monoclinic BaBi2O4 (C2/m), gap: HSE06, wavelength: 532, pitch: 239, height: 266 | r²SCAN with the gap of HSE06, with independent particles | film n at 532 nm 2.11 | optical constant k of the film at 532 nm 0.00